Task: estimate the PBE+D3(BJ) result for a nanosheet of LiO4I (No. 88) (3 layers).
Answer: cleaving energy 0.4 J/m2